First-principles data

DFT (r2SCAN) run on CeMnAl2 (Cmcm) finished: magnetic moment per formula unit = 0.00 μB
r2SCAN+rVV10 run on AcTe2 (P4/nmm) finished: magnetic moment per formula unit = 0.00 μB